First-principles data

compound & space group & theory & result \\
\hline
Ba4Nb3O12Pu & Im-3m & r2SCAN & unit-cell volume (40 atoms) 592.4 Å³; volume per atom 14.81 Å³ \\
MgS & P4/nmm & r²SCAN+D3(BJ) & unit-cell volume 80.38 Å³; number of formula units Z 2 \\
CuLa3O2S3 & Pnma & HSEsol & unit-cell volume (Z = 4) 672.8 Å³; volume per atom 18.69 Å³ \\
CaMgPb2 & P4/mmm & r2SCAN & unit-cell volume 109.6 Å³; number of formula units Z 1 \\
N4SnY2Zn & Pm & r2SCAN & unit-cell volume (8 atoms) 126.6 Å³ \\
As5B2In3 & R3m & r2SCAN & unit-cell volume (hexagonal axes) 672.0 Å³; number of formula units Z 3; volume per atom 22.40 Å³ \\
S2Se4Sn3Te2Ti & P3m1 & r²SCAN+D3(BJ) & unit-cell volume (12 atoms) 298.0 Å³ \\
AlCr2NbSe6 & R3 & PBEsol & unit-cell volume (hexagonal axes, 30 atoms) 587.9 Å³; volume per atom 19.60 Å³ \\